DFT results

compound, symmetry, method, remark, result
Sc4Au4Sn3Ge, "P-43m, no. 215", PET-OMat-S (machine-learned potential), -, volume of the conventional unit cell (12 atoms) 269.4 Å³; volume per atom 22.45 Å³
Fe4Be3Si, "I4/mcm, no. 140", DFT (PBEsol), -, unit cell volume 301.4 Å³; number of atoms in the cell 32
Cs3H2F, "Cmcm, no. 63", HSE06 hybrid DFT, -, unit-cell volume 737.6 Å³; number of atoms in the cell 24
BaCaCd2O4, P4/mmm, DFT (PBE), -, volume of the conventional unit cell 132.9 Å³; number of atoms in the cell 8
delta-hafnium nitride, -, revTPSS, -, conventional cell volume 91.78 Å³; number of atoms in the cell 8; volume per atom 11.47 Å³
SnPbS2, P4/mmm, DFT (PBE), -, unit cell volume 104.5 Å³; number of formula units Z 1; volume per atom 26.12 Å³
cadmium tin nitride, "R3m, no. 160", MACE-MPA-0 (machine-learned potential), -, "unit-cell volume (hexagonal axes, 12 atoms) 195.2 Å³; volume per atom 16.27 Å³"
Cu2CdGeTe2Se2, "Fmm2, no. 42", r2SCAN+rVV10, -, cell volume (32 atoms) 813.8 Å³
Ca2Ni12As7, "P-6, no. 174", r2SCAN meta-GGA, -, cell volume V (Z = 1) 286.2 Å³
LaMnHfO5, "Pnma, no. 62", r2SCAN+U, -, conventional cell volume 425.9 Å³; number of atoms in the cell 32
chalcopyrite copper gallium sulfide, -, PET-OMAD-S (machine-learned potential), -, volume of the unit cell (Z = 4) 292.2 Å³; volume per atom 18.26 Å³
Zn4V2O9, "P2_1, no. 4", r2SCAN+U, -, unit cell volume (60 atoms) 722.4 Å³
Fe31P, Fm-3m, r2SCAN meta-GGA, -, volume of the conventional unit cell 1489 Å³; number of formula units Z 4
Sc2GaAlN4, "Imm2, no. 44", PET-MAD-S 1.6 (machine-learned potential), -, cell volume 326.4 Å³; number of formula units Z 4
Ta4C2SiGe, "P-6m2, no. 187", HSE06 hybrid DFT, -, cell volume 110.9 Å³; number of atoms in the cell 8
YInSe2, "R3m, no. 160", DFT (PBEsol), -, unit-cell volume (hexagonal axes) 328.3 Å³; number of atoms in the cell 12
Rb2FeBr4, "I4/mmm, no. 139", HSE06 hybrid DFT, not the ground state, cell volume V 485.2 Å³; number of formula units Z 2
Pd3AuZn, "C2/c, no. 15", SevenNet-0 (machine-learned potential), -, unit cell volume 313.3 Å³; number of atoms in the cell 20
chromium(III) fluoride, "R-3c, no. 167", PBE+U, -, "cell volume (hexagonal axes, Z = 6) 298.1 Å³; volume per atom 12.42 Å³"
MgScGa2, P4/mmm, r2SCAN+D3(BJ)-ATM, -, unit cell volume (Z = 1) 70.70 Å³; volume per atom 17.68 Å³
RbAgNa2SeS, "Imm2, no. 44", r2SCAN+SOC, -, conventional cell volume 628.9 Å³; number of formula units Z 4
Na3PS4, I-43m, r2SCAN meta-GGA, -, volume of the unit cell 338.9 Å³; number of atoms in the cell 16
TiRuCu4, F-43m, HSE12, -, unit cell volume 303.0 Å³; number of atoms in the cell 24; volume per atom 12.63 Å³
MnNiAs, "P6_3/mmc, no. 194", r2SCAN meta-GGA, -, unit cell volume 86.58 Å³; number of atoms in the cell 6